First-principles data

LDA gives LaSiAl$_{3}$ (space group I4mm, No. 107) a cell volume of 192.6 Å³ and a number of formula units Z of 2.
PBE+D3(BJ) gives AlBSb2 (space group P-4m2) a cell volume (4 atoms) of 93.75 Å³.
PET-MAD-S 1.6 (machine-learned potential) gives MoSiC2 (space group P3m1) a cell volume (Z = 1) of 46.35 Å³.
r²SCAN+rVV10 gives Ba$_{16}$Sn$_{7}$CS$_{32}$ (space group P1, No. 1) a cell volume of 1580 Å³ and a number of formula units Z of 1.
PET-OMat-S (machine-learned potential) predicts that CdScSe$_{2}$ (space group R-3m, No. 166) has a cell volume (hexagonal axes) of 282.1 Å³ and a number of atoms in the cell of 12.
PBEsol predicts that Mg$_{3}$Zr$_{2}$TaZn$_{3}$Sn$_{3}$ (space group P-1, No. 2) has a cell volume (12 atoms) of 223.8 Å³.
vdW-DF-cx gives Pb$_{4}$C$_{3}$Ge (space group P3m1, No. 156) a cell volume (8 atoms) of 177.9 Å³ and a volume per atom of 22.23 Å³.
r2SCAN predicts that Rb$_{2}$CuF$_{6}$ (space group I4/mmm, No. 139) has a cell volume of 300.2 Å³ and a number of formula units Z of 2.
PBE+D3 predicts that Cd3SCl4 (space group P-3m1) has a cell volume (Z = 1) of 190.1 Å³.
r2SCAN gives SrCaZrPbO6 (space group R3) a cell volume (hexagonal axes) of 421.3 Å³, a number of formula units Z of 3 and a volume per atom of 14.04 Å³.
r2SCAN predicts that Cs2Te3 (space group Cmc21) has a cell volume of 941.0 Å³, a number of formula units Z of 4 and a volume per atom of 47.05 Å³.
PBE predicts that Zr$_{2}$V$_{3}$Sb (space group P6$_{3}$/mmc, No. 194) has a cell volume (12 atoms) of 216.0 Å³.
PBEsol gives NbCu$_{2}$ (space group Immm, No. 71) (remark: doubtful: it relaxed to a cell whose proportions differ from the given one's by over 8%) a cell volume of 81.15 Å³ and a number of atoms in the cell of 6.
r²SCAN+D3(BJ) gives TeSe$_{2}$ (space group C2, No. 5) a cell volume (6 atoms) of 174.1 Å³ and a volume per atom of 29.01 Å³.
r²SCAN+rVV10 predicts that La$_{6}$RuBi$_{2}$ (space group P-62m, No. 189) has a cell volume of 286.5 Å³ and a number of formula units Z of 1.
optB86b-vdW predicts that Sr$_{4}$Bi$_{2}$Te (space group I-42d, No. 122) has a cell volume (Z = 4) of 1009 Å³ and a volume per atom of 36.02 Å³.
r2SCAN predicts that MnCoGe4 (space group I4/m) has a cell volume (24 atoms) of 362.9 Å³.
PBEsol gives Ta$_{4}$SiCN$_{2}$ (space group Pmm2, No. 25) a cell volume (Z = 1) of 98.00 Å³ and a volume per atom of 12.25 Å³.
r2SCAN predicts that Li$_{3}$P$_{7}$ (space group R3m, No. 160) has a cell volume (hexagonal axes) of 628.2 Å³ and a number of atoms in the cell of 30.
r2SCAN predicts that LaAu$_{6}$Al$_{4}$ (space group P-6m2, No. 187) has a cell volume (11 atoms) of 202.4 Å³.
SevenNet-0 (machine-learned potential) gives TiS (space group I4$_{1}$md, No. 109) a cell volume (Z = 4) of 119.1 Å³.
r²SCAN+rVV10 predicts that omeiite (OsAs$_{2}$) (space group Pnnm, No. 58) has a cell volume of 101.6 Å³, a number of formula units Z of 2 and a volume per atom of 16.93 Å³.
r²SCAN+rVV10 predicts that Ag2HgSeBr2 (space group Cmc21) has a cell volume of 637.0 Å³ and a number of atoms in the cell of 24.
r2SCAN predicts that alpha-PbO2-type SiO$_{2}$ has a cell volume (Z = 4) of 91.82 Å³ and a volume per atom of 7.652 Å³.
PET-MAD-S 1.6 (machine-learned potential) gives Cs2NiTeO6 (space group P-3m1) a cell volume of 182.3 Å³ and a number of formula units Z of 1.
rev-vdW-DF2 predicts that MoTi$_{3}$S$_{4}$Se$_{4}$ (space group P3m1, No. 156) has a cell volume of 241.8 Å³ and a number of atoms in the cell of 12.
PBEsol gives ScCd$_{2}$VO$_{6}$ (space group P4/mmm, No. 123) a cell volume of 117.1 Å³, a number of formula units Z of 1 and a volume per atom of 11.71 Å³.
PET-MAD-S 1.6+D3(BJ) (machine-learned potential) gives Bi3SbTe6 (space group R3m) a cell volume (hexagonal axes) of 1033 Å³ and a number of atoms in the cell of 30.
PET-MAD-S 1.6 (machine-learned potential) predicts that BaAu4Sb2 (space group R-3m) has a cell volume (hexagonal axes) of 522.4 Å³, a number of atoms in the cell of 21 and a volume per atom of 24.88 Å³.
MACE-MPA-0 (machine-learned potential) predicts that BaHfIr$_{6}$Si$_{4}$ (space group P6/mmm, No. 191) has a cell volume (12 atoms) of 199.9 Å³.
HSE06 predicts that InGa$_{5}$As$_{6}$ (space group P31m, No. 157) has a cell volume (Z = 1) of 285.5 Å³.
PET-MAD-S 1.6 (machine-learned potential) gives Al$_{5}$GaN$_{6}$ (space group P31m, No. 157) a cell volume (12 atoms) of 126.9 Å³ and a volume per atom of 10.58 Å³.